First-principles data

Sr3B2S6 [C2/c], at T = 300 K; r²SCAN; lattice thermal conductivity along the a axis 1.8 W/(m K); lattice contribution to the b-axis thermal conductivity 1.5 W/(m K); c-axis lattice thermal conductivity 1.4 W/(m K)